We ran r2SCAN+rVV10 on Ba2Se3S (space group P1) and found that its stiffness coefficient c$_{45}$ is -1.5 GPa, its stiffness coefficient c$_{46}$ is 0.4 GPa and its stiffness coefficient c$_{56}$ is -3.8 GPa. When monoclinic Bi4 O11 V2 (space group No. 14) is calculated with r2SCAN, the stiffness coefficient c$_{46}$ is 1.4 GPa. We ran r2SCAN+rVV10 on monoclinic C$_{2}$H$_{7}$N$_{4}$O$_{5}$PZn (space group No. 14) and found that its stiffness coefficient c$_{11}$ is 51.2 GPa, its stiffness coefficient c$_{12}$ is 32.3 GPa, its stiffness coefficient c$_{13}$ is 27.6 GPa, its stiffness coefficient c$_{22}$ is 71.3 GPa, its stiffness coefficient c$_{23}$ is 28.2 GPa and its stiffness coefficient c$_{33}$ is 59.2 GPa. We ran r2SCAN+rVV10 on orthorhombic La3 Si1 Te2 (space group No. 71) and found that its stiffness coefficient c$_{44}$ is 21.4 GPa, its stiffness coefficient c$_{55}$ is 62.9 GPa and its stiffness coefficient c$_{66}$ is 20.9 GPa.